crystal  space group  system  functional  remark  result
MnPaSeS₂  P2₁/m, monoclinic  -  DFT-r2SCAN  -  modulus of the Mn atomic spin moment with SO coupling 4.22 Bohr magnetons; modulus of the Pa atomic spin moment with SO coupling 0.66 Bohr magnetons
magnesium mercury sulfide (MgHg₂S₃)  P-3m1, trigonal  lattice parameters set to MgHg₂Se₃ values  DFT (LDA)  doubtful: the average over energy may be far from the value at the Fermi level itself, and can even change the other way  DOS within ~0.2 eV of EF 0.452 states/eV per atom
C3HClTe3  P21/c  at 2 GPa  HSE06+D3(BJ)  -  average volume per atom 19.6 Å3/atom
titanium niobium oxide (Ti₂Nb₂O₉)  Cmcm, orthorhombic  -  DFT-r2SCAN  -  calculated minimum direct band gap 2.93 eV
potassium titanium sulfide (KTiS₂)  R-3m, rhombohedral  -  DFT-r2SCAN  -  electron occupation of the 3p subshell per potassium atom 6.0; K 3p-band center vs. EF (occupied states) -15.24 eV; electron occupation of the 3d subshell per titanium atom 2.6; Ti 3d-band center vs. EF (occupied states) -2.93 eV; electron occupation of the 3p subshell per sulfur atom 4.9; S 3p-band center vs. EF (occupied states) -3.89 eV
CuCrAsO₆  P4₂nm, tetragonal  -  DFT-HSE06  -  calculated energy gap 1.49 eV
Ta-Nb-Mo compound Ta₂NbMo  P4/mmm, tetragonal  -  DFT-r2SCAN  -  bulk modulus 212 GPa
Sr-Cu-Sn compound Sr₃Cu₄Sn₄  Immm, orthorhombic  -  DFT-r2SCAN  -  interband imaginary permittivity ε″ at 3 eV 9.5; interband imaginary permittivity ε″ at 5 eV 6.1
Mn-Fe compound MnFe₇  Fm-3m, cubic  -  SevenNet-l3i5 (machine-learned potential)  -  wavenumber of the lowest-lying optical phonon at the Brillouin zone centre (negative if imaginary) -118.5 cm-1
Cs₂Y₂Te₃Se  P3m1, trigonal  -  r2SCAN with spin–orbit coupling  -  magnitude of the valence-band spin splitting 0.00 meV; conduction band spin-splitting energy 0.00 meV
CuZn2(PO4)2  P-1  -  DFT-r2SCAN  -  valence-band hole effective mass at an angle of 5° to a 2.5 m0; hole effective mass mh* at 6° from the (001) normal 5.6 m0; effective mass of holes at 16° to the ac-plane normal 14 m0
NiSeO3  Pnma  at 600 K  r2SCAN+U  -  lattice thermal conductivity along the a axis 3.4 W/m·K; b-axis lattice thermal conductivity 3.8 W/m·K; κL,c 3.5 W/m·K